* LaYPdAu (Amm2): r2SCAN meta-GGA electric field gradient Vzz at La -6.39 ×10²¹ V/m², La quadrupolar coupling constant CQ (absolute value) 31.8 MHz, frequency of the uppermost La NQR line 6.77 MHz, electric field gradient Vzz at Y 1.05 ×10²¹ V/m², Y-site field-gradient asymmetry parameter 0.30